Calculated properties

According to PBE0, the P_Si-V_Si associate in HfSiO4 (hafnium silicate) (space group I41/amd) (remark: P_Si–v_Si(-3) may not be converged; P_Si–v_Si can rearrange into a lower defect; v_Si(-4) may not be converged; v_Si can rearrange into a lower defect) has a binding energy Eb for P_Si (q = +1) + V_Si (q = -4) → (P_Si-V_Si) (q = -3) (positive = bound) of 0.94 eV.
According to HSE06 hybrid DFT, the In_Ge-In_Ge associate in diamond-cubic germanium (space group Fd-3m) has a binding energy Eb for In_Ge (q = -1) + In_Ge (q = -1) + 2 h⁺ → (In_Ge-In_Ge) (q = 0) (positive = bound) of 0.13 eV, a binding energy Eb for In_Ge (q = -1) + In_Ge (q = -1) + h⁺ → (In_Ge-In_Ge) (q = -1) (positive = bound) of -0.14 eV and a binding energy Eb for In_Ge (q = -1) + In_Ge (q = -1) → (In_Ge-In_Ge) (q = -2) (positive = bound) of -0.70 eV.
At the r2SCAN meta-GGA level, the Al_Ga-Sn_In associate in InGaZnO4 (IGZO) (space group P2/m) (ordered arrangement of the alloy atoms) shows a binding energy Eb for Al_Ga (q = 0) + Sn_In (q = +1) → (Al_Ga-Sn_In) (q = +1) (positive = bound) of 0.01 eV.
At the HSE06 hybrid DFT level, the Sb_Sn-V_Sn associate in rutile tin dioxide (remark: Sb_Sn–v_Sn(+1) can rearrange into a lower defect; the host may rearrange around Sb_Sn–v_Sn(+1); Sb_Sn–v_Sn can rearrange into a lower defect; v_Sn(0) can rearrange into a lower defect; the host may rearrange around v_Sn(0); v_Sn can rearrange into a lower defect) shows a binding energy Eb for Sb_Sn (q = +1) + V_Sn (q = 0) → (Sb_Sn-V_Sn) (q = +1) (positive = bound) of 0.61 eV.
At the HSE06 hybrid DFT level, Al on B's site next to Be on B's site in h-BN (space group P63/mmc) shows a binding energy Eb for Al_B (q = 0) + Be_B (q = 0) + h⁺ → (Al_B-Be_B) (q = +1) (positive = bound) of 0.67 eV, a binding energy Eb for Al_B (q = 0) + Be_B (q = 0) → (Al_B-Be_B) (q = 0) (positive = bound) of 0.59 eV and a binding energy Eb for Al_B (q = 0) + Be_B (q = -1) → (Al_B-Be_B) (q = -1) (positive = bound) of 0.05 eV.
At the HSE06 hybrid DFT level, the Zn_Ga-V_As associate in ZB gallium arsenide (remark: the host may rearrange around Zn_Ga–v_As(-2); v_As can rearrange into a lower defect) shows a binding energy Eb for EF at the CBM (positive = bound) of 0.06 eV.
According to r2SCAN meta-GGA, the H_i-O_i associate in beta-gallium oxide has a binding energy Eb for H_i (q = +1) + O_i (q = +1) → (H_i-O_i) (q = +2) (positive = bound) of -0.25 eV, a binding energy Eb for H_i (q = +1) + O_i (q = 0) → (H_i-O_i) (q = +1) (positive = bound) of 0.30 eV and a binding energy Eb for H_i (q = +1) + O_i (q = -2) → (H_i-O_i) (q = -1) (positive = bound) of 1.72 eV.
According to r2SCAN meta-GGA, the N_O-V_O associate in hexagonal lanthanum oxide (remark: the host may rearrange around N_O(+2); a level of N_O–v_O may be missing) has a binding energy Eb for N_O (q = +2) + V_O (q = +2) → (N_O-V_O) (q = +4) (positive = bound) of -0.28 eV.
According to HSE06 hybrid DFT, the Mg_Sc-N_O associate in cubic scandium oxide has a binding energy Eb for EF at midgap (positive = bound) of -0.57 eV, a binding energy Eb for EF at the CBM (positive = bound) of -0.57 eV and a binding energy Eb for neutral defects (positive = bound) of 1.65 eV.
According to HSE06 hybrid DFT, the B_Si-N_C associate in 4H-silicon carbide has a binding energy Eb for EF at the VBM (positive = bound) of 0.59 eV, a binding energy Eb for EF at midgap (positive = bound) of 0.88 eV, a binding energy Eb for EF at the CBM (positive = bound) of 0.88 eV and a binding energy Eb for neutral defects (positive = bound) of 3.73 eV.
At the r2SCAN meta-GGA level, Si on Zr's site next to Ti on Zr's site in monoclinic ZrO2 (space group P21/c) shows a binding energy Eb for Si_Zr (q = +1) + Ti_Zr (q = 0) → (Si_Zr-Ti_Zr) (q = +1) (positive = bound) of 0.38 eV, a binding energy Eb for Si_Zr (q = 0) + Ti_Zr (q = 0) → (Si_Zr-Ti_Zr) (q = 0) (positive = bound) of 0.27 eV and a binding energy Eb for Si_Zr (q = 0) + Ti_Zr (q = -1) → (Si_Zr-Ti_Zr) (q = -1) (positive = bound) of 0.35 eV.
At the HSE06 hybrid DFT level, the La_Hf-Si_Hf associate in HfO2 (hafnium oxide) (space group Pca21) (remark: some electrons of La_Hf–Si_Hf(-3) may be the host's own) shows a binding energy Eb for EF at the CBM (positive = bound) of 0.10 eV.